{"compound": "double perovskite Cs₂NaBiBr₆", "method": "BEEF-vdW", "Poisson's ratio (Voigt–Reuss–Hill average)": 0.270, "polycrystalline longitudinal elastic wave velocity v_l [km/s]": 2.537, "v_t (polycrystal) [km/s]": 1.425, "Debye temperature derived from elastic moduli [K]": 137.7}
{"compound": "C15 ZrCr2", "space_group": "Fd-3m", "method": "PBEsol", "Poisson's ratio (Voigt–Reuss–Hill average)": 0.371, "polycrystalline longitudinal elastic wave velocity v_l [km/s]": 6.005, "v_t (polycrystal) [km/s]": 2.718, "Debye temperature derived from elastic moduli [K]": 373.6}
{"compound": "K₂CdZnF₆", "space_group": "Fm3̄m", "method": "PBEsol", "Poisson's ratio (Voigt–Reuss–Hill average)": 0.336, "polycrystalline longitudinal elastic wave velocity v_l [km/s]": 5.096, "v_t (polycrystal) [km/s]": 2.531, "Debye temperature derived from elastic moduli [K]": 343.4}